First-principles data

* W2CoRh (space group I4/mmm): r2SCAN meta-GGA EFG V_zz (W) 5.41 ×10²¹ V/m², EFG asymmetry (W) 0.00, EFG V_zz (Co) 0.42 ×10²¹ V/m², EFG asymmetry (Co) 0.00, magnitude of the Co quadrupole coupling constant 4.24 MHz, highest nuclear quadrupole resonance frequency of cobalt 0.908 MHz
* Sr2Cu4Zn5 (space group C2/m, monoclinic): r2SCAN meta-GGA EFG V_zz (Sr) 3.98 ×10²¹ V/m², EFG asymmetry (Sr) 0.22, magnitude of the Sr quadrupole coupling constant 29.3 MHz, highest nuclear quadrupole resonance frequency of strontium 4.87 MHz
* Mg2TiGa (space group P4/mmm, tetragonal): r2SCAN meta-GGA EFG V_zz (Mg) 1.27 ×10²¹ V/m², EFG asymmetry (Mg) 0.85, magnitude of the Mg quadrupole coupling constant 6.11 MHz, highest nuclear quadrupole resonance frequency of magnesium 1.66 MHz, EFG V_zz (Ti) -1.17 ×10²¹ V/m², EFG asymmetry (Ti) 0.00
* C13H11ClN2O2 (space group P-1, triclinic): r²SCAN+rVV10 EFG V_zz (Cl) 2.77 ×10²¹ V/m², EFG asymmetry (Cl) 0.41, magnitude of the Cl quadrupole coupling constant 5.48 MHz, highest nuclear quadrupole resonance frequency of chlorine 2.81 MHz
* Bi2NiZrO6 (space group P21/c, monoclinic): r²SCAN+U EFG V_zz (Bi) -12.1 ×10²¹ V/m², EFG asymmetry (Bi) 0.80, magnitude of the Bi quadrupole coupling constant 124 MHz, highest nuclear quadrupole resonance frequency of bismuth 19.5 MHz, EFG V_zz (Ni) -1.05 ×10²¹ V/m², EFG asymmetry (Ni) 0.54
* Mn2GaB2 (space group Cmmm): r2SCAN meta-GGA EFG V_zz (Mn) 2.60 ×10²¹ V/m², EFG asymmetry (Mn) 0.25, magnitude of the Mn quadrupole coupling constant 20.7 MHz, highest nuclear quadrupole resonance frequency of manganese 6.15 MHz, EFG V_zz (Ga) -3.26 ×10²¹ V/m², EFG asymmetry (Ga) 0.01
* CsRbSiTeSeS (space group C2/m, monoclinic): r²SCAN+rVV10 EFG V_zz (Se) 29.7 ×10²¹ V/m², EFG asymmetry (Se) 0.15, EFG V_zz (S) -12.6 ×10²¹ V/m², EFG asymmetry (S) 0.54, magnitude of the S quadrupole coupling constant 21.2 MHz, highest nuclear quadrupole resonance frequency of sulfur 11.1 MHz
* C12H10BiI3N2 (space group P-1, triclinic): r²SCAN+rVV10 EFG V_zz (Bi) 38.0 ×10²¹ V/m², EFG asymmetry (Bi) 0.13, magnitude of the Bi quadrupole coupling constant 388 MHz, highest nuclear quadrupole resonance frequency of bismuth 64.6 MHz
* Sr2NiRhO6 (space group I4/m, tetragonal): r²SCAN+U EFG V_zz (Sr) -4.34 ×10²¹ V/m², EFG asymmetry (Sr) 0.01, magnitude of the Sr quadrupole coupling constant 32.0 MHz, highest nuclear quadrupole resonance frequency of strontium 5.33 MHz, EFG V_zz (Ni) 1.56 ×10²¹ V/m², EFG asymmetry (Ni) 0.09
* Cr3RhIr4 (space group I4/mmm, tetragonal): r2SCAN meta-GGA EFG V_zz (Rh) -2.92 ×10²¹ V/m², EFG asymmetry (Rh) 0.00
* Cs2TlScS4 (space group Fddd, orthorhombic): r²SCAN+rVV10 EFG V_zz (Cs) 6.17 ×10²¹ V/m², EFG asymmetry (Cs) 0.18, magnitude of the Cs quadrupole coupling constant 0.511 MHz, highest nuclear quadrupole resonance frequency of cesium 0.109 MHz, EFG V_zz (Tl) -16.0 ×10²¹ V/m², EFG asymmetry (Tl) 0.32
* Na2Mn2SnS6 (space group C2/m, monoclinic): r2SCAN meta-GGA EFG V_zz (Na) -0.69 ×10²¹ V/m², EFG asymmetry (Na) 0.88, magnitude of the Na quadrupole coupling constant 1.75 MHz, highest nuclear quadrupole resonance frequency of sodium 0.980 MHz, EFG V_zz (Mn) 0.91 ×10²¹ V/m², EFG asymmetry (Mn) 0.17